Within optB88-vdW, TiNi5 in F-43m, cubic is found to have a unit cell volume (Z = 4) of 281.8 Å³ and a volume per atom of 11.74 Å³.
CaZnTa2N2O4 in I-42m, tetragonal was studied in DFT-r2SCAN, where its unit cell volume equals 235.4 Å³ and its number of formula units Z equals 2.
ScBiSe3 in P21/m, monoclinic was studied in SevenNet-l3i5 (machine-learned potential), where its unit cell volume equals 290.6 Å³ and its number of formula units Z equals 2.
EuB2O3F2 in P321 was studied in DFT-r2SCAN, where its unit cell volume (8 atoms) equals 77.60 Å³.